Computed values

According to GAM, rhombohedral H4 I3 N1 Sn1 (R3, No. 146) has a unit-cell volume (hexagonal axes, 27 atoms) of 821.1 Å³.
According to DFT (r2SCAN), KTi2PbO6 (C2/c) has a unit-cell volume (40 atoms) of 633.8 Å³ and a volume per atom of 15.85 Å³.
According to DFT (PBEsol), orthorhombic Cd4 Se1 Te3 (Amm2, No. 38) has a unit-cell volume of 522.7 Å³ and a number of formula units Z of 2.
At the hybrid DFT (HSE06) level, tetragonal potassium monouranate (I4/mmm, No. 139) shows a unit-cell volume of 248.8 Å³ and a number of formula units Z of 2.
At the PET-OMAD-S+D3(BJ) (machine-learned potential) level, monoclinic Sb1 Se2 (C2/m, No. 12) shows a unit-cell volume (24 atoms) of 582.3 Å³ and a volume per atom of 24.26 Å³.
According to DFT (PBEsol), hexagonal pentatantalum trisilicide has a unit-cell volume (16 atoms) of 251.8 Å³.
At the DFT (r2SCAN) level, tetragonal Mg1 Pd9 Sb2 (P4/mmm, No. 123) shows a unit-cell volume (Z = 1) of 190.6 Å³.
At the DFT (r2SCAN) level, Ti3Rh2In3 (P-62m) shows a unit-cell volume of 141.2 Å³ and a number of formula units Z of 1.
According to PET-MAD-S 1.6 (machine-learned potential), zinc-blende indium monoantimonide has a unit-cell volume (8 atoms) of 279.8 Å³.
At the DFT (PBE) level, orthorhombic Nb1 Se5 Ta1 (Pmm2, No. 25) (remark: doubtful: it relaxed to a cell whose proportions differ from the given one's by over 8%) shows a unit-cell volume (14 atoms) of 482.1 Å³.
According to DFT (r2SCAN), tetragonal Ba2 Ge3 Pd1 Pt4 (P-4m2, No. 115) has a unit-cell volume of 208.7 Å³, a number of atoms in the cell of 10 and a volume per atom of 20.87 Å³.
According to TM, monoclinic Ag2 Au1 O6 Pd3 (P2/m, No. 10) has a unit-cell volume of 164.4 Å³ and a number of atoms in the cell of 12.